Simulation summary

| Crystal | Space group | Case | Functional | Wire-grid polarizer extinction ratio at 248 nm [dB] | Pass-axis transmittance of the wire grid at 248 nm [%] |
|---|---|---|---|---|---|
| DyFeO3 | Pnma | gap: own, wavelength: 248, period: 100, width: 30, height: 150 | Meep, on r2SCAN+U | 13.2 | 55 |